WP8O14 in R-3m, No. 166 was studied in r2SCAN meta-GGA, where its unit cell volume (hexagonal axes) equals 914.9 Å³ and its number of atoms in the cell equals 69.

Within r2SCAN meta-GGA, wurtzite CdTe is found to have a unit cell volume (4 atoms) of 141.1 Å³ and a volume per atom of 35.28 Å³.

Within MACE-MPA-0 (machine-learned potential), WMoO6 in P4mm, No. 99 is found to have a unit cell volume of 116.6 Å³, a number of formula units Z of 1 and a volume per atom of 14.58 Å³.

PrPt in Pnma, No. 62 was studied in r²SCANh, where its unit cell volume (Z = 4) equals 196.7 Å³.